{"formula": "GePdPt", "sg": "F-43m", "xc": "PET-OMat-S (machine-learned potential)", "cell volume [Å³]": 203.4, "number of formula units Z": 4}
{"formula": "CCrFe2Sn", "sg": "C2/m", "xc": "r2SCAN", "cell volume [Å³]": 127.3, "number of formula units Z": 2}
{"formula": "NiAs-type SbTi", "xc": "PBEsol", "volume of the conventional unit cell (4 atoms) [Å³]": 85.22}
{"formula": "PbS", "sg": "P63/mmc", "xc": "PBE", "unit cell volume [Å³]": 134.5, "number of atoms in the cell": 4}
{"formula": "LaPtNi", "sg": "Imma", "xc": "PBEsol", "unit cell volume (12 atoms) [Å³]": 212.2}
{"formula": "CuKTe2Zn", "sg": "I-4m2", "xc": "r2SCAN", "unit cell volume (10 atoms) [Å³]": 272.9}
{"formula": "BeHgTe5Zn3", "sg": "Imm2", "xc": "SCAN+rVV10", "unit cell volume [Å³]": 557.1, "number of formula units Z": 2, "volume per atom [Å³]": 27.85}
{"formula": "Sb4Sn3", "sg": "R-3m", "xc": "vdW-DF3-opt2", "volume of the conventional unit cell (hexagonal axes, Z = 3) [Å³]": 627.9}
{"formula": "Mg2Ni6Si5", "sg": "Pm-3", "xc": "r2SCAN", "volume of the conventional unit cell (Z = 3) [Å³]": 471.5}
{"formula": "La2N7NiSr2Ta2", "sg": "Immm", "xc": "PBEsol", "cell volume V (28 atoms) [Å³]": 435.7}
{"formula": "BePtSc", "sg": "Cmcm", "xc": "r2SCAN", "unit cell volume [Å³]": 185.0, "number of formula units Z": 4, "volume per atom [Å³]": 15.42}
{"formula": "MoSi2Ta2Zr", "sg": "Fmm2", "xc": "PET-OMAD-S (machine-learned potential)", "volume of the unit cell (Z = 4) [Å³]": 386.4, "volume per atom [Å³]": 16.10}
{"formula": "ZrPd3", "sg": "I4/mmm", "xc": "LDA", "cell volume (Z = 2) [Å³]": 122.8, "volume per atom [Å³]": 15.35}
{"formula": "CCoMgNi2", "sg": "P4/mmm", "xc": "PBEsol", "cell volume [Å³]": 52.93, "number of formula units Z": 1, "volume per atom [Å³]": 10.59}
{"formula": "CaGa4Pd2Si2Sr", "sg": "C2", "xc": "MS-PBEl", "remark": "doubtful: this method may have relaxed the cell to another structure than the given one", "volume of the conventional unit cell (20 atoms) [Å³]": 381.1}
{"formula": "Br5MoNa2O", "sg": "I4mm", "xc": "PBEsol", "remark": "not the ground state", "conventional cell volume (18 atoms) [Å³]": 551.3, "volume per atom [Å³]": 30.63}
{"formula": "Se4Y3", "sg": "I-43d", "xc": "PBE", "conventional cell volume (Z = 4) [Å³]": 658.3}
{"formula": "MoNb4S2Se2", "sg": "C2/m", "xc": "r2SCAN", "unit cell volume (Z = 2) [Å³]": 317.9}
{"formula": "BaBr4H2Sr", "sg": "Pm", "xc": "HSE06", "conventional cell volume (8 atoms) [Å³]": 230.9}
{"formula": "C14H16Cu2N8S4", "sg": "P-1", "xc": "HSE06+D3(BJ)", "unit cell volume [Å³]": 475.3, "number of formula units Z": 1, "volume per atom [Å³]": 10.80}
{"formula": "Br8CePb2Rb", "sg": "P2/m", "xc": "r2SCAN+U", "unit cell volume [Å³]": 470.9, "number of atoms in the cell": 12}
{"formula": "AlLaPdZn2", "sg": "Imm2", "xc": "r2SCAN", "unit cell volume (10 atoms) [Å³]": 197.0}
{"formula": "InN6Sc5", "sg": "P4/mmm", "xc": "PET-OMat-S+D3(BJ) (machine-learned potential)", "conventional cell volume [Å³]": 137.8, "number of atoms in the cell": 12}
{"formula": "In2O3", "sg": "C2/m", "xc": "AM05", "cell volume V (30 atoms) [Å³]": 377.0}
{"formula": "LuTlTe2", "sg": "I4/mcm", "xc": "PBEsol", "volume of the conventional unit cell (Z = 4) [Å³]": 517.6}
{"formula": "Sr4Ni4Sb3AsN2", "sg": "P1", "xc": "PBEsol", "unit cell volume (Z = 1) [Å³]": 284.1}
{"formula": "BaO6Se2", "sg": "R3", "xc": "SevenNet-0+D3(BJ) (machine-learned potential)", "unit cell volume (hexagonal axes, Z = 3) [Å³]": 631.7}
{"formula": "Y2Mn3Al9", "sg": "Cmcm", "xc": "r2SCAN", "unit cell volume (56 atoms) [Å³]": 952.0, "volume per atom [Å³]": 17.00}
{"formula": "chalcopyrite CdP2Sn", "sg": "I-42d", "xc": "r2SCAN+SOC", "unit-cell volume (Z = 4) [Å³]": 407.9}
{"formula": "InAlN2", "sg": "P3m1", "xc": "MACE-MPA-0 (machine-learned potential)", "unit cell volume (12 atoms) [Å³]": 158.8}
{"formula": "TiNbSnC", "sg": "P-6m2", "xc": "MS2", "unit cell volume [Å³]": 120.4, "number of atoms in the cell": 8, "volume per atom [Å³]": 15.05}
{"formula": "Sc3SbS", "sg": "C2/c", "xc": "r2SCAN", "unit-cell volume (40 atoms) [Å³]": 874.0, "volume per atom [Å³]": 21.85}